Compound & Space group & System & Functional & Remark & Result \\
\hline
hexagonal SnTaS₂ & P6₃/mmc & - & PBEsol with spin–orbit coupling & - & TCR at room temperature 0.36 % per K; resistivity ρ at T = 77 K 5.3 micro-ohm cm; resistivity of a 8 nm nanowire along the most favorable of the three axes at room temperature 32 micro-ohm cm; electronic mean free path λ at room temperature weighted by contribution to the current 9.1 nm; Drude lifetime τ_D at room temperature 8.9 fs; electronic heat conductivity λ_e at room temperature by the Wiedemann–Franz–Lorenz law 26 W/m-K \\
monoclinic K₃Sc₂MoO₆ & C2/m & - & r2SCAN+U & - & energy above the ground-state hull 2 meV/atom; ρ_calc 4.04 g/cm³ \\
tetragonal BSi₂P & I4̄2d & - & r2SCAN & - & ρ_calc 2.681 g/cm³; mean nearest-neighbour distance 2.083 Å; cell parameter a 4.962 Å; lattice parameter c 9.856 Å; P-site bond length averaged over the 4 nearest neighbours 2.291 Å \\
Cs3TlHg2Br8 & P-3m1 & - & r2SCAN+rVV10 & - & thallium electric field gradient (V_zz) -6.33 ×10²¹ V/m²; Tl-site field-gradient asymmetry parameter 0.00 \\
trigonal NiSe₂ & P3̄m1 & biaxially strained by -1.2% in the (0001) plane & PBEsol+DMFT & - & largest long-lived d-shell local moment in the paramagnetic state 0.082 μB; largest instantaneous d-shell moment m_inst 1.084 μB; quasiparticle mass renormalisation 1.137 \\
rhombohedral Ca₂PdZn₃ & R3̄m & - & r2SCAN & - & density of states at the Fermi level 0.55 per eV per atom \\
triclinic MgIn₄Bi₃ & P1̄ & - & r2SCAN+rVV10 & - & In–In nearest-neighbor distance 2.97 Å; distance between the nearest magnesium and indium atoms 2.97 Å; distance between the nearest magnesium and bismuth atoms 3.05 Å; distance between the nearest indium and bismuth atoms 3.10 Å \\
tetragonal Ca₂ScPt₇As₃ & I4̄m2 & - & r2SCAN & - & L* 79; a* -1; color parameter b* 6; C*_ab 6 \\
Ag3NbS4 & P-43m & F on S's site & r2SCAN+rVV10 with HSE06 band edges & - & transition level ε(+/0) measured from the VBM 1.41 eV; transition level ε(+/0) measured down from the CBM 1.15 eV; transition level ε(0/-) measured from the VBM 1.84 eV; transition level ε(0/-) measured down from the CBM 0.71 eV \\
orthorhombic Ni₇O₈ & Cmmm & - & r2SCAN+U & - & net spin moment 0.00 μ_B/atom \\
Sr2Hf3S8 & C2/m & at 2 GPa & r2SCAN & - & maximum distance from S to its first-shell neighbors 2.954 Å; (V − V_0)/V_0 -3.295 % \\
BiZnO3 & R3 & Zn vacancy, site 3a at 0 0 0.77, in equilibrium with the phases into which the crystal would decompose & r2SCAN with HSE06 band edges & further charges may be stable & formation energy with the Fermi level at midgap 0.23 eV \\